Compound	Space group	Functional	Cell volume per atom [Å³/atom]
ScHf2Pt3SnGeBi	Imm2	DFT-r2SCAN	21
Sr3TeO4I2	Amm2	DFT-r2SCAN	23